Calculated properties

With r²SCAN+rVV10, we obtain for intermetallic Ni2AgCuIn8 (P422) a unit cell volume (Z = 1) of 231.2 Å³.

Calculations on RbHoGeS3 (P2_1/m) with r²SCAN+rVV10 yield a unit cell volume (Z = 2) of 327.8 Å³.

Calculations on NaCN (Pnma) with HSE06 yield a unit cell volume (12 atoms) of 321.1 Å³ and a volume per atom of 26.76 Å³.

Calculations on TaNbSiC3 (P3m1) with PET-OMat-S (machine-learned potential) yield a unit cell volume of 78.51 Å³ and a number of atoms in the cell of 6.

With PBE, we obtain for Be2SiGeAs4 (I-4) a cell volume of 317.3 Å³ and a number of formula units Z of 2.

With r2SCAN, we obtain for Mg2PtSi (P63/mmc) a unit cell volume of 135.0 Å³ and a number of formula units Z of 2.

With MACE-MPA-0 (machine-learned potential), we obtain for intermetallic MgLu2Al (Fm-3m) a unit cell volume (16 atoms) of 377.2 Å³ and a volume per atom of 23.58 Å³.

With rev-vdW-DF2, we obtain for AlBN2 (P-62m) a unit cell volume (Z = 3) of 133.5 Å³ and a volume per atom of 11.12 Å³.